formula	symmetry	functional	result
tetragonal AsHgPd$_5$	P4/mmm	r2SCAN	unit cell volume (7 atoms) 114.2 Å³
cubic NbOs$_3$	Pm$\bar{3}$m	PBEsol+D3(BJ)	unit cell volume 57.56 Å³; number of formula units Z 1
Au7Cu2In2	Immm	PBEsol	unit cell volume 382.7 Å³; number of formula units Z 2
MgCdCu2O4	P4mm	r2SCAN+rVV10	unit cell volume (8 atoms) 101.4 Å³